formula, space group, functional, atomic volume [Å^3/atom]
CuAlSTe, "Ama2, No. 40", r²SCAN, 22.6
C14H22O4, P-1, r2SCAN+rVV10, 8.4
Zr4CuGa3, Pmm2, r²SCAN, 18.9
YSbSe₄, "Cm, No. 8", r2SCAN+rVV10, 27.0